Calculated properties

Calculations on a H interstitial in Ag2GeSe2S (Cmc21) with r2SCAN+rVV10, against HSE06's band edges yield a trap depth of the deepest defect level, relative to the nearest band edge of 0.38 eV, a depth of the donor charge transition level from the CBM of 0.38 eV, an acceptor transition level relative to the valence band maximum of 0.69 eV and a formation energy of H_i⁺ at the VBM of 0.65 eV.